With r2SCAN, we obtain for PtCu4Ga [P-3m1] an energy above hull of 68 meV/atom, a cohesive energy of 4.18 eV/atom, a states at Fermi level of 0.32 per eV per atom, an unenhanced Sommerfeld coefficient of 4.50 mJ/(mol K²), a density of 11.36 g/cm³ and a formation energy with spin-orbit coupling of -0.159 eV/atom.
Calculations on CaMgRh2O5 [P2/m] with PET-MAD, harmonic, at constant volume, on a structure that the potential relaxed and DFT didn't yield a harmonic heat capacity at 298 K by a learned potential of 168.3 J/(mol K).
With r2SCAN, we obtain for YAu2Ga [P63/mmc] an energy above hull of 17 meV/atom, a cohesive energy of 4.20 eV/atom, a states at Fermi level of 0.47 per eV per atom, an unenhanced Sommerfeld coefficient of 4.44 mJ/(mol K²), a density of 11.38 g/cm³ and a formation energy with spin-orbit coupling of -0.769 eV/atom.
With r2SCAN, we obtain for Sc3CSe2 [Immm] an energy above hull of 46 meV/atom, a cohesive energy of 5.63 eV/atom, a states at Fermi level of 0.34 per eV per atom, an unenhanced Sommerfeld coefficient of 4.74 mJ/(mol K²) and a density of 4.75 g/cm³.
Calculations on Ni3Sn4 (Ni → Cu substitution at 3 of 9 Ni sites) with r2SCAN yield a volume change on forming from the elements of -10.6 %, a heat of formation of -0.172 eV/atom and an energy above competing phases of 0.0058 eV/atom.
With r2SCAN, we obtain for Yb3Co2H12 [P-3m1] an energy above hull of 0.0 meV/atom, a cohesive energy of 3.08 eV/atom, a states at Fermi level of 0.52 per eV per atom, an unenhanced Sommerfeld coefficient of 20.9 mJ/(mol K²), a density of 7.32 g/cm³ and a formation energy with spin-orbit coupling of -0.515 eV/atom.
With PBEsol+DMFT at 600 K with a fixed double counting, we obtain for Ti4CuN2 [Cmcm] a magnetic ions' share of the states at the poorer edge of the gap by DMFT, taken as 0 if there is no gap or a wide band sets it of 0.00 % and an electronic heat capacity coefficient by DMFT of 10.43 mJ/(mol K²).
Calculations on Fe5Ir4 [I4/mmm] with PBEsol+DMFT yield an electronic heat capacity coefficient γ of 126.36 mJ/(mol K²).
Calculations on CaTi2Ir2 [I4/mmm] with PBEsol+DMFT yield an electronic heat capacity coefficient γ of 11.360 mJ/(mol K²).
With r2SCAN, we obtain for MgGa2GeO6 [C2/c] an isochoric heat capacity (50 K) of 25 J/(mol K), an isochoric heat capacity (100 K) of 72 J/(mol K), an isochoric heat capacity (200 K) of 143 J/(mol K), an isochoric heat capacity (298 K) of 183 J/(mol K), an isochoric heat capacity (600 K) of 228 J/(mol K) and an isochoric heat capacity (1000 K) of 241 J/(mol K).
With PBEsol+DMFT, we obtain for BaPdS2O [Cmcm] an electronic heat capacity coefficient γ of 7.440 mJ/(mol K²).
Calculations on PbFeGe3O7(OH)2·H2O [P21/m] with r²SCAN+U yield an isochoric heat capacity (50 K) of 51 J/(mol K), an isochoric heat capacity (100 K) of 129 J/(mol K), an isochoric heat capacity (200 K) of 239 J/(mol K), an isochoric heat capacity (298 K) of 306 J/(mol K), an isochoric heat capacity (600 K) of 391 J/(mol K) and an isochoric heat capacity (1000 K) of 426 J/(mol K).
With r2SCAN, we obtain for HfRh8 [I4/mmm] an energy above hull of 58 meV/atom, a cohesive energy of 5.83 eV/atom, a states at Fermi level of 1.11 per eV per atom, an unenhanced Sommerfeld coefficient of 23.58 mJ/(mol K²), a density of 12.87 g/cm³ and a formation energy with spin-orbit coupling of -0.292 eV/atom.
With r2SCAN, we obtain for Ta3Nb3Au [P-1] an energy above hull of 50 meV/atom, a cohesive energy of 6.70 eV/atom, a states at Fermi level of 0.85 per eV per atom, an unenhanced Sommerfeld coefficient of 14.00 mJ/(mol K²), a density of 13.58 g/cm³ and a formation energy with spin-orbit coupling of -0.056 eV/atom.
With r²SCAN, harmonic, we obtain for MgCN2 [R-3m] a ratio of the lowest phonon gap's upper edge to its lower (1 if there is no gap) by r2SCAN of 1.26, a zero-point energy by r2SCAN of 111.1 meV per atom and a vibrational entropy at 298 K by r2SCAN of 56.4 J/(mol K).
Calculations on V5W3 [Cmmm] with PBEsol+DMFT yield an electronic heat capacity coefficient γ of 26.480 mJ/(mol K²).